Simulation summary

Within r²SCAN+DMFT at 600 K with a fixed double counting, V<sub>8</sub>B (Cmcm) (double counting: fixed, bands: r2scan, kelvin: 600) is found to have a percentage of magnetic-ion-derived states at the poorer edge of the DMFT gap E<sub>g</sub>, reported as 0 if E<sub>g</sub> is zero or set by a wide band of 0.00 % and an electronic heat capacity coefficient by DMFT of 38.7 mJ/(mol K²).